DFT results

Within r²SCAN+rVV10, In<sub>2</sub>SnTe<sub>4</sub> (I-4) is found to have a unit cell volume (14 atoms) of 494.5 Å³.
ScHf<sub>3</sub>Co<sub>2</sub> (Pmc2<sub>1</sub>) was studied in r2SCAN meta-GGA, where its unit cell volume equals 215.8 Å³ and its number of formula units Z equals 2.
Within DFT (PBEsol), MgTl<sub>2</sub>ZnF<sub>6</sub> (Fm-3m) is found to have a unit-cell volume of 548.8 Å³ and a number of formula units Z of 4.
Y<sub>2</sub>C<sub>2</sub>BrF (C2/m) was studied in r²SCAN+rVV10, where its unit-cell volume (24 atoms) equals 422.2 Å³ and its volume per atom equals 17.59 Å³.
Within PBE+D3(BJ), SnGeS<sub>2</sub>Se<sub>2</sub> (Pm) is found to have a volume of the unit cell of 134.0 Å³ and a number of formula units Z of 1.
zinc-blende aluminium antimonide was studied in r²SCAN+rVV10, where its cell volume V equals 233.6 Å³ and its number of atoms in the cell equals 8.
Within DFT (PBEsol), bcc molybdenum is found to have a unit cell volume of 30.67 Å³ and a number of atoms in the cell of 2.
RbMgBi (P4/nmm) was studied in DFT (PBEsol), where its cell volume (6 atoms) equals 210.5 Å³.
Within DFT (PBEsol), VFeAu (P4/nmm) is found to have a unit cell volume of 81.30 Å³ and a number of atoms in the cell of 6.
Ti<sub>4</sub>Se<sub>5</sub> (I4/m) was studied in DFT (PBEsol), where its volume of the conventional unit cell (18 atoms) equals 323.9 Å³.
lithium cadmium vanadate (LiCdVO<sub>4</sub>) (P4<sub>3</sub>22) was studied in PBE+U, where its unit-cell volume equals 334.9 Å³ and its number of formula units Z equals 4.
Within HISS, Hf<sub>2</sub>Zr<sub>4</sub>CoSn<sub>2</sub> (Amm2) is found to have a cell volume V (Z = 2) of 376.6 Å³.